Computed values

MS-B86bl run on tetragonal Ba₃Ti₂S₆ [No. 139] (remark: doubtful: it includes the strain energy of another functional's geometry) finished: formation energy = -1.75 eV/atom